Calculated properties

MgCuAu2 [P4/mmm, #123]
functional: DFT-r2SCAN
E_hull: 25 meV/atom
cohesion energy: 3.45 eV per atom
total DOS at the Fermi energy: 0.26 per eV per atom
bare electronic specific heat coefficient γ: 2.44 mJ/(mol K²)
crystal density: 12.59 g/cm³
formation energy per atom including spin-orbit coupling: -0.341 eV per atom